crystal; space group; theory; remark; result
TiMg₄N₄; P1̄; r²SCAN; -; "modulus of rigidity 76 GPa; E 190 GPa"
PdMg₂F₆; P4₂/mnm; r²SCAN; -; "density ρ 4.17 g/cm3; signed distance to the hull of all other phases (positive above) 20 meV per atom; E_coh 4.43 eV atom⁻¹"
Zr2Zn3In; Fmmm; r²SCAN; -; "number of electrons in occupied 5p states per In atom 3.0; occupied In 5p band center relative to the Fermi level -2.66 eV"
CoSnS₂O₈; P1̄; r²SCAN+U; "has imaginary modes; without LO-TO splitting"; top zone-centre optical mode 1218 cm^-1
Au₃Rh₃La₈N; R3̄m; r²SCAN; -; "stiffness matrix element C11 85.6 GPa; stiffness matrix element C12 49.9 GPa; stiffness matrix element C13 46.7 GPa; stiffness matrix element C33 84.3 GPa; stiffness matrix element C44 22.8 GPa; stiffness matrix element C14 -4.7 GPa"
HfSc; P6̄m2; r²SCAN; the magnetic order is undecided; "largest atom-resolved magnetic moment 0.11 Bohr magnetons; magnetisation μ0M 0.05 T; abs((N_↑ − N_↓)/(N_↑ + N_↓)) at EF 1 %; energy advantage of parallel spin alignment over the best alternative arrangement 2 meV per magnetic atom"
ULi₄Cs₂O₆; P3̄m1; DD-PBE0; -; theoretical band gap 5.26 eV
LaScO3/Ba0.5Sr0.5TiO3 on Ba0.5Sr0.5TiO3(001); -; a dielectric-dependent hybrid + SOC; this method failed a lab check: barrier for electrons; conduction band offset (Ba₀.₅Sr₀.₅TiO₃ relative to LaScO₃) -2.706 eV
CuRhFe₂; Cmmm; r²SCAN; -; "intensity reflection coefficient at 450 nm 59 %; intensity reflection coefficient at 550 nm 60 %; intensity reflection coefficient at 633 nm 62 %; intensity reflection coefficient at 650 nm 62 %"
KHS; Cmcm; PET-OMat-S (machine-learned potential); -; volume per atom 23.7 Å^3/atom
TiGe; Cmcm; HSE; -; lowest q = 0 optical phonon frequency ν_opt (minus sign if imaginary) 110.5 cm^-1
NpSb₃S₆; P2₁/m; r²SCAN+rVV10; -; net spin moment 0.00 μB per atom